Computed values

chalcopyrite ZnSiP2 (I-42d)
functional: PBEsol
volume of the conventional unit cell (Z = 4): 299.3 Å³

La3AlC (Pm-3m)
functional: SCAN
volume of the conventional unit cell (Z = 1): 141.0 Å³
volume per atom: 28.21 Å³

Br1 Fr6 I1 O2 (#187)
functional: AM05
volume of the conventional unit cell: 430.6 Å³
number of formula units Z: 1
volume per atom: 43.06 Å³

Cu1 O4 Rh2 (#62)
functional: r2SCAN+U
volume of the conventional unit cell: 298.2 Å³
number of atoms in the cell: 28

Ir1 Pd1 (#164)
functional: PET-OMat-S (machine-learned potential)
volume of the conventional unit cell: 89.09 Å³
number of formula units Z: 3
volume per atom: 14.85 Å³

Co5 Nb1 W4 (#123)
functional: PET-OMat-S (machine-learned potential)
volume of the conventional unit cell: 136.3 Å³
number of atoms in the cell: 10

Be3 Fe1 (#115)
functional: r2SCAN
volume of the conventional unit cell (12 atoms): 102.6 Å³
volume per atom: 8.550 Å³

Cd1 Co1 O4 Zn2 (#6)
functional: PBE
volume of the conventional unit cell: 106.8 Å³
number of atoms in the cell: 8

Gd1 O4 Ru1 (#2)
functional: r2SCAN
volume of the conventional unit cell (24 atoms): 294.2 Å³

n = 2 Ruddlesden–Popper Sr3Ti2O7
functional: PBE0
volume of the conventional unit cell (24 atoms): 307.2 Å³

Al3 As2 Ga1 Sb2 (#25)
functional: vdW-DF2
volume of the conventional unit cell: 229.1 Å³
number of formula units Z: 1
volume per atom: 28.64 Å³

Co1 Fe1 O2 (#39)
functional: r2SCAN
volume of the conventional unit cell (16 atoms): 185.1 Å³
volume per atom: 11.57 Å³